Computed values

When monoclinic BaCa<sub>2</sub>Si<sub>2</sub> (space group P2<sub>1</sub>/m, no. 11) is calculated with r2SCAN, the ρ × λ (worst axis) is 363 ×10⁻¹⁶ Ω m². When neutral interstitial O (O<sub>i</sub>) in cubic TbRuGa<sub>3</sub> (space group Pm-3m, no. 221) (30-atom cell) is calculated with PBEsol, the largest displacement magnitude among host-lattice atoms is 0.447 Å. We ran r2SCAN on Rh10GeAs4 (space group R-3m) and found that its spectral reflectance R(λ) at 450 nm is 40 %, its spectral reflectance R(λ) at 550 nm is 50 %, its spectral reflectance R(λ) at 633 nm is 48 % and its spectral reflectance R(λ) at 650 nm is 48 %. We ran r2SCAN+rVV10 on rhombohedral C<sub>18</sub>H<sub>12</sub>Br<sub>5</sub>Fe<sub>2</sub>N<sub>6</sub>S<sub>6</sub> (space group R3, no. 146) and found that its C15 is 3.5 GPa. We ran rVV10 on rhombohedral BiGaO<sub>3</sub> (space group R-3, no. 148) (remark: doubtful: it relaxed to a cell whose proportions differ from the given one's by over 8%) and found that its lowest zone-center optical phonon frequency (negative if imaginary) is 103.0 cm⁻¹. We ran r2SCAN+rVV10 with HSE06 band edges on N on Te's site in Cu2HgSiTe3Se (space group Cm) (site 4b at 0.13 0.23 0.76) and found that its (0/−1) defect level above the top of the valence band is 0.02 eV and its (0/−1) defect level below the bottom of the conduction band is 0.68 eV. We ran r2SCAN with HSE06 band edges on Pb substituting for Bi (Pb<sub>Bi</sub>) in rhombohedral silver bismuth diselenide (space group R-3m, no. 166) (in the growth that favours it most) and found that its E<sub>form</sub> at the VBM (q = 0) is 0.34 eV and its E<sub>form</sub> at the VBM (q = -1) is 0.34 eV. When monoclinic FeH<sub>2</sub>I<sub>5</sub> (space group P2<sub>1</sub>/m, no. 11) is calculated with r2SCAN+U+rVV10, the mean combined spin moment of each Fe atom and the polarization it induces is 5 μ_B. We ran r2SCAN+rVV10 on orthorhombic calcium dichloride (space group Pnnm, no. 58) and found that its CBM effective mass is 0.94 m_0. We ran dielectric-dependent PBE0 on amorphous Zr0.7Nb0.3O2.15 on GaN (remark: a learned potential made the glass) and found that its computed gate dielectric bandgap is 5.053 eV. When orthorhombic GdLuAl<sub>2</sub>O<sub>6</sub> (space group Pmn2<sub>1</sub>, no. 31) is calculated with r2SCAN (remark: the magnetic order is undecided), the magnetic moment per atom is 0.70 μB per atom. When orthorhombic Yb<sub>2</sub>Cu<sub>2</sub>O<sub>5</sub> (space group Pna2<sub>1</sub>, no. 33) is calculated with r2SCAN, the electron DOS effective mass is 12 m_0, the conduction-band effective DOS at 300 K is 1.1e+21 cm⁻³, the separation between the lowest conduction band and the next one of the same spin is 0.00 eV, the energy offset to the CBM of the other spin channel is 0.86 eV, the effective mass of holes is 6.4 m_0 and the m<sub>dh</sub>* is 4.7 m_0. We ran rev-vdW-DF2 on cubic ordered Hf<sub>0.75</sub>Ti<sub>0.25</sub>O<sub>2</sub> (space group Pm-3m, no. 221) and found that its K<sub>0</sub> is 258 GPa. We ran HSE06 on monoclinic Cu<sub>3</sub>O<sub>2</sub>F<sub>2</sub> (space group P2<sub>1</sub>/c, no. 14) and found that its ε<sub>∞</sub> is 3.57, its refractive index n is 1.89, its birefringence is 0.065, its below-bandgap Fresnel reflectance is 0.095 and its electronic polarizability is 8.78 Å³ per formula unit. We ran r2SCAN on tetragonal Ca<sub>2</sub>Sc<sub>4</sub>As<sub>3</sub>O<sub>2</sub> (space group I4/mmm, no. 139) and found that its spectral reflectance R(λ) at 450 nm is 27 %, its spectral reflectance R(λ) at 550 nm is 20 %, its spectral reflectance R(λ) at 633 nm is 18 % and its spectral reflectance R(λ) at 650 nm is 19 %. When SrPt3C (space group P4mm) is calculated with PBEsol, the formation enthalpy is -0.21 eV atom⁻¹. When Nb substituting for Al (Nb<sub>Al</sub>) in a-O<sub>62.5</sub>Al<sub>25</sub>Si<sub>12.5</sub> (mean over sites) is calculated with HSE06 (remark: this method failed its lab check; a learned potential made the glass; HSE06 spreads holes too much in silica), the Hubbard correlation energy U_eff of the center with charge +1 is 1.40 eV and the Hubbard correlation energy U_eff of the center with charge 0 is 0.89 eV. When Ni2RhCu2 (space group C2/m) is calculated with r2SCAN with spin–orbit coupling, the spin magnetization μ₀M is 0.40 T. We ran r2SCAN on monoclinic Ca<sub>2</sub>ScIrO<sub>6</sub> (space group P2<sub>1</sub>/c, no. 14) and found that its ρ × λ (worst axis) is 42.1 ×10⁻¹⁶ Ω m² and its transport spin polarization is -100 %. We ran r2SCAN on Si substituting for vanadium (Si<sub>V</sub>) (12-fold site) in tetragonal V<sub>5</sub>Se<sub>4</sub> (space group I4/m, no. 87) (6.67% Si) and found that its mean density of states in a window of roughly ±0.4 eV centred on E<sub>F</sub> is 0.550 states/eV per atom. We ran r2SCAN on rhombohedral Zr<sub>5</sub>Al<sub>2</sub>C<sub>3</sub> (space group R-3m, no. 166) and found that its unscreened Drude plasma energy is 3.55 eV, its minimum principal-axis bare plasma energy ħω_p,min is 1.54 eV, its energy of the lowest plasmon mode is 16.77 eV, its fraction of incident sunlight absorbed by an opaque specimen is 50 %, its visible transmittance T<sub>vis</sub> at a film thickness of 10 nm is 31 % and its width of the hyperbolic region is 0.00 eV. When a-In<sub>2</sub>O<sub>3</sub>-Ga<sub>2</sub>O<sub>3</sub>-ZnO (molar ratio 29.5:25.6:45) is calculated with r2SCAN+rVV10 (remark: a learned potential made the glass; this method failed its lab check; its conductivities tend to be low), the 600 K thermal conductivity by the Allen-Feldman (AF) method is 0.899 W/(m·K). When orthorhombic Sr<sub>3</sub>Al<sub>4</sub> (space group Immm, no. 71) is calculated with r2SCAN, the shear elastic modulus is 22.5 GPa, the Young's modulus of elasticity is 55.3 GPa, the Poisson's ratio ν is 0.23, the ρ is 2.80 g/cc, the bulk modulus −V(∂P/∂V) is 33.6 GPa and the universal anisotropy index (5G_V/G<sub>R</sub> + K<sub>V</sub>/K<sub>R</sub> − 6) is 0.42. We ran r2SCAN with spin–orbit coupling on Ba2ZnSb2 (space group Ibam) (remark: The undoped crystal's own electrons and holes change the coefficient by 10 μV/K or more up to 10¹⁹ per cm³ at 600 K and up to 10¹⁹ at 900 K, and the second set's often at heavier doping and lower temperature too. Those values hang on the gap, and on giving electrons and holes the same relaxation time. r2SCAN usually makes a gap too narrow. HSE06 gives these bands a gap of 0.58 eV) and found that its undoped c-axis Seebeck coefficient at 300 K is 252 μV/K, its undoped c-axis Seebeck coefficient at 600 K is 177 μV/K and its undoped c-axis Seebeck coefficient at 900 K is 124 μV/K.